crystal  symmetry  theory  remark  result
GaRu2Sc2  P4/mbm  r²SCAN  -  formation energy per atom -0.6 eV atom⁻¹
MgCs4Se3  P-1  r²SCAN+rVV10  -  mean atomic volume 38 Å^3/atom
Al2Mn3Ge  Cmmm  PET-OMat-S (machine-learned potential)  without LO-TO splitting  maximum zone-center phonon frequency (no LO-TO splitting) 352 cm⁻¹
HfAuSi  Pnma  r²SCAN  -  orbital-resolved DOS at EF for Hf 5d (eV⁻¹ per Hf atom) 0.79; orbital-resolved DOS at EF for Au 5d (eV⁻¹ per Au atom) 0.11; orbital-resolved DOS at EF for Si 3p (eV⁻¹ per Si atom) 0.11